First-principles data

With r2SCAN, we obtain for ScRh2Si [Fm-3m] a unit cell volume of 229.4 Å³, a number of atoms in the cell of 16 and a volume per atom of 14.34 Å³.

With PBE, we obtain for ThCr2Si2-type SrCo2Si2 a unit cell volume of 166.4 Å³ and a number of formula units Z of 2.

With PET-OMAD-S (machine-learned potential), we obtain for ScInAl2O6 [R3] a unit cell volume (hexagonal axes) of 299.3 Å³ and a number of atoms in the cell of 30.

Calculations on CsPO3 [P21/c] with r2SCAN yield a unit cell volume (Z = 4) of 373.6 Å³ and a volume per atom of 18.68 Å³.

Calculations on CoNi5 [P2/m] with MEAM (force field) yield a unit cell volume of 65.79 Å³ and a number of formula units Z of 1.

Calculations on Cu2NiAl [Pmma] with r2SCAN yield a unit cell volume of 93.28 Å³ and a number of atoms in the cell of 8.

With HSE06, we obtain for NiTa2S6 [P42/mnm] a unit cell volume of 346.9 Å³ and a number of formula units Z of 2.

With r2SCAN, we obtain for Zr6PtAl2 [P-62m] a unit cell volume (9 atoms) of 189.2 Å³.

Calculations on orthorhombic BeB2C2 [Pmmn] with r2SCAN+rVV10 yield a unit cell volume (20 atoms) of 154.8 Å³.

Calculations on orthorhombic IrGa3 [Pnma] with r2SCAN yield a unit cell volume of 258.9 Å³ and a number of formula units Z of 4.

With PET-OMat-S (machine-learned potential), we obtain for orthorhombic InGa5P6 [Pmm2] a unit cell volume of 260.7 Å³ and a number of atoms in the cell of 12.

Calculations on trigonal GaBNSb [P3m1] with MACE-MPA-0 (machine-learned potential) yield a unit cell volume of 63.62 Å³ and a number of formula units Z of 1.

With r2SCAN, we obtain for rhombohedral Ta2Be17 [R-3m] a unit cell volume (hexagonal axes) of 499.9 Å³ and a number of atoms in the cell of 57.

With SCAN+rVV10, we obtain for tetragonal K2ClBr [P4/mmm] a unit cell volume of 130.5 Å³ and a number of formula units Z of 1.

With GFN1-xTB (tight binding), we obtain for cubic Al4P3N [P-43m] a unit cell volume (Z = 1) of 153.4 Å³.

With PBEsol, we obtain for trigonal GaAl3P3As [P3m1] a unit cell volume of 167.6 Å³ and a number of formula units Z of 1.

Calculations on trigonal Mg11Al2O2(NH)2(CN2)9Cl2 [P-3m1] with r2SCAN+rVV10 yield a unit cell volume (48 atoms) of 532.3 Å³.

Calculations on orthorhombic Y2ScTi3Pt3 [Amm2] with r2SCAN yield a unit cell volume (Z = 2) of 359.0 Å³ and a volume per atom of 19.95 Å³.

With r2SCAN, we obtain for NiAs-type PdTe a unit cell volume of 86.92 Å³ and a number of atoms in the cell of 4.

With r2SCAN, we obtain for orthorhombic B5N4Sb [Imm2] a unit cell volume (Z = 2) of 162.1 Å³.

Calculations on orthorhombic ZrSi2O6 [C222] with PBEsol+U yield a unit cell volume (Z = 2) of 308.2 Å³.

Calculations on trigonal BiCrOsO6 [P-31c] with r2SCAN+U yield a unit cell volume of 224.1 Å³, a number of formula units Z of 2 and a volume per atom of 12.45 Å³.

With HSE06, we obtain for orthorhombic CuRh3Al4 [Pmmm] a unit cell volume (8 atoms) of 105.2 Å³ and a volume per atom of 13.15 Å³.

Calculations on SnB [R3m] with r2SCAN+SOC yield a unit cell volume (hexagonal axes) of 202.9 Å³, a number of atoms in the cell of 12 and a volume per atom of 16.91 Å³.